Calculations on Mg2Ir3PdSi4 (P-4m2) with r2SCAN yield a mean Bader basin volume (Mg) of 6.3 Å³, a mean Bader basin volume (Pd) of 18.1 Å³, a mean Bader basin volume (Ir) of 27.5 Å³ and a mean Bader basin volume (Si) of 11.1 Å³.

With r2SCAN, we obtain for ScRhIrIn (F-43m) a reflectance (450 nm) of 39 %, a reflectance (550 nm) of 49 %, a reflectance (633 nm) of 51 % and a reflectance (650 nm) of 54 %.

With AMSET, without screening, in r2SCAN with spin-orbit coupling, we obtain for Ba₂SiSb₄ (I-42d) (temperature: 300, carriers: electrons, doping: 19) a mobility of electrons at 300 K by AMSET of 35 cm²/(V s), a Seebeck coefficient with 10¹⁹ electrons per cm³ at 300 K by AMSET of -328 μV/K and a peak power factor with electrons at 300 K by AMSET of 11.0 μW/(cm K²).

Calculations on SrPd₂F₈ (C2/m) with r2SCAN yield a bulk over shear modulus of 2.65, a longitudinal sound speed of 3.48 km/s, a transverse sound speed of 1.74 km/s, a mean sound speed of 1.95 km/s, a Debye temperature of 235 K and a minimum lattice thermal conductivity of 0.63 W/(m K).